DFT results

Crystal, Symmetry, Case, Theory, Remark, Result, experiment
Rb2ZnU3S8, R3m, -, r2SCAN+rVV10, -, average electron effective mass 2.80 m_0, -
YRh2Ge2, P4/nmm, -, DFT (r2SCAN), -, density of states at the Fermi energy 0.53 per eV per atom, -
Co4InO8, C2/m, -, r2SCAN+U, -, elastic stiffness constant C11 339 GPa; elastic stiffness constant C12 86.2 GPa; elastic stiffness constant C13 69.9 GPa; elastic stiffness constant C22 332 GPa; elastic stiffness constant C23 62.6 GPa; elastic stiffness constant C33 192 GPa, -
Mg2Si(111) [Fm-3m] on top of SnSb2Te4(0001) [R-3m], -, -, r2SCAN+rVV10 with HSE06 band edges, -, barrier height for holes going from Mg2Si to SnSb2Te4 0.48 eV; barrier height for electrons going from SnSb2Te4 to Mg2Si 0.80 eV, -
Cd4KRbCs2P4, "C2/m, no. 12", -2% (010) biaxial strain, DFT (r2SCAN), -, V/N 30 Å³/atom, -
Co2Ni2Te5, "P-1, no. 2", -, DFT (r2SCAN), -, E_form -0.1 eV per atom, -
Fe4O5 (001) surface, "Cmcm, no. 63", "terminated by O over Fe and O, from the bulk band edges", hybrid DFT (HSE06), -, surface ionisation energy 5.7 eV, -
Ti4Sr3BaO12, "P4/mmm, no. 123", electrons as charge carriers, r2SCAN+SOC, -, absolute Seebeck coefficient S(T = 300 K) at doping level N = 1e+18 cm⁻³ -603 μV/K; absolute Seebeck coefficient S(T = 300 K) at doping level N = 1e+19 cm⁻³ -406 μV/K; absolute Seebeck coefficient S(T = 300 K) at doping level N = 1e+20 cm⁻³ -219 μV/K; absolute Seebeck coefficient S(T = 300 K) at doping level N = 1e+21 cm⁻³ -83 μV/K, -
AlB2-type niobium diboride, "P6/mmm, no. 191", "Y_Nb, on 1 of 8 sublattice sites", DFT (r2SCAN), doubtful, substitution energy E_sub 0.2 eV, -
Ir2Rh3Ca2B4, "Fmmm, no. 69", -, DFT (r2SCAN), -, plasma frequency 3.52 eV; root-mean-square Fermi velocity 4.17 ×10⁵ m/s; interconnect figure of merit ρλ 18.6 ×10⁻¹⁶ Ω m²; minimum plasma energy ħω_p 3.17 eV; largest principal plasma frequency 3.81 eV; ρλ product along the best axis 16.8 ×10⁻¹⁶ Ω m², -
InSbO4, P21/c, -, hybrid DFT (HSE06), -, V/N 12 Å³/atom, -
Fe3Co, Immm, -, DFT (r2SCAN), -, E_form -0.1 eV per atom, -
Sn4Ir2La3, "C2/m, no. 12", -, DFT (r2SCAN), -, elastic stiffness constant C46 4.6 GPa, -
Pt5Pd3Ni2, "P4/mmm, no. 123", -, DFT (r2SCAN), -, G 79 GPa; E 213 GPa, -
AuVTi, "P4/nmm, no. 129", -, r2SCAN+SOC, -, magnetic anisotropy constant K -1.54 MJ/m³; anisotropy energy E_ani -0.47 meV per magnetic atom, -
boron nitride, "P-6m2, no. 187", -, r2SCAN+rVV10, -, average vibrational frequency of the boron atoms 908 1/cm; average vibrational frequency of the nitrogen atoms 774 1/cm, -
Bi4Au4Sr3, "Immm, no. 71", -, r2SCAN+rVV10, -, mean Bader effective charge QB of Sr 1.47 e; mean Bader effective charge QB of Au -0.89 e; mean Bader effective charge QB of Bi -0.22 e, -
La6RuPdPt2, R3, -, DFT (r2SCAN), -, "real part ε1 of the complex permittivity for 633 nm light -0.43; optical dielectric constant (imaginary part, 633 nm) 16", -
RhCaO6Cl, "P312, no. 149", -, DFT-PBEsol, -, V/N 12 Å³/atom, -
InCuNiY, "F-43m, no. 216", -, DFT (r2SCAN), -, number of electrons in occupied 5s states per In atom 1.2; DOS-weighted average of E − EF over occupied In 5s states -6.21 eV; number of electrons in occupied 5p states per In atom 2.6; DOS-weighted average of E − EF over occupied In 5p states -2.66 eV, -
C40 titanium disilicide, -, -, HSE03, -, calculated energy gap 0.0 eV, "TiSi2 (face-centred orthorhombic, Fddd): band gap = 0 eV (a metal, no gap)"
Sn2Al2Sr3, "Immm, no. 71", -, HSE06+SOC, -, Seebeck coefficient Sa of the undoped material at 300 K -10 μV/K; Seebeck coefficient Sa of the undoped material at 600 K -19 μV/K; Seebeck coefficient Sa of the undoped material at 900 K -25 μV/K; Seebeck coefficient along b at zero doping and T = 600 K 13 μV/K; Seebeck coefficient along b at zero doping and T = 900 K 15 μV/K, -
V2Fe5, I4/mmm, -, DFT (r2SCAN), -, partial DOS of V 3d states at EF per eV and V atom 0.52; partial DOS of Fe 3d states at EF per eV and Fe atom 0.51, -
VZnAgO4, "I-4, no. 82", +1.6% biaxial (100) strain at constant perpendicular cell length, DFT (r2SCAN), -, lowest Γ-point phonon frequency excluding acoustic modes (imaginary reported as negative) 58.12 1/cm, -